Calculations on Eu5Pt4 intermetallic (No. 62) with r²SCAN yield a N_5d(EF) of Eu in states/(eV·Eu atom) of 0.19, a N_4f(EF) of Eu in states/(eV·Eu atom) of 1.40 and a N_5d(EF) of Pt in states/(eV·Pt atom) of 0.12. With r²SCAN, we obtain for the yttrium copper silicide Y2CuSi3 (No. 69) a N_4d(EF) of Y in states/(eV·Y atom) of 0.53, a N_3d(EF) of Cu in states/(eV·Cu atom) of 0.065 and a N_3p(EF) of Si in states/(eV·Si atom) of 0.094. With r²SCAN, we obtain for V2GeC (No. 194) a N_3d(EF) of V in states/(eV·V atom) of 1.06, a N_4s(EF) of Ge in states/(eV·Ge atom) of 0.045, a N_4p(EF) of Ge in states/(eV·Ge atom) of 0.20 and a N_2p(EF) of C in states/(eV·C atom) of 0.071. Calculations on the strontium calcium fluoride SrCaF5 (No. 123) with r²SCAN yield a N_4d(EF) of Sr in states/(eV·Sr atom) of 0.003, a N_3d(EF) of Ca in states/(eV·Ca atom) of 0.003 and a N_2p(EF) of F in states/(eV·F atom) of 0.17. With r²SCAN, we obtain for the hafnium iron silicide Hf2Fe3Si (No. 194) a N_5d(EF) of Hf in states/(eV·Hf atom) of 0.37, a N_3d(EF) of Fe in states/(eV·Fe atom) of 0.32 and a N_3p(EF) of Si in states/(eV·Si atom) of 0.15. With r²SCAN, we obtain for Sr3Au3Zn2 intermetallic (No. 63) a N_4d(EF) of Sr in states/(eV·Sr atom) of 0.63, a N_5d(EF) of Au in states/(eV·Au atom) of 0.045 and a N_3d(EF) of Zn in states/(eV·Zn atom) of 0.005. Calculations on Sc2Pd3Au4 intermetallic (No. 12) with r²SCAN yield a N_3d(EF) of Sc in states/(eV·Sc atom) of 0.74, a N_4d(EF) of Pd in states/(eV·Pd atom) of 0.20 and a N_5d(EF) of Au in states/(eV·Au atom) of 0.079. Calculations on ZrNiZn4 intermetallic (No. 51) with r²SCAN yield a N_4d(EF) of Zr in states/(eV·Zr atom) of 1.19, a N_3d(EF) of Ni in states/(eV·Ni atom) of 0.55 and a N_3d(EF) of Zn in states/(eV·Zn atom) of 0.011.